Calculated properties

cesium sodium antimonide (CsNa2Sb) (R3m) | MACE-MPA-0 (machine-learned potential) | lowest Γ-point phonon frequency excluding acoustic modes (imaginary reported as negative) 33.82 1/cm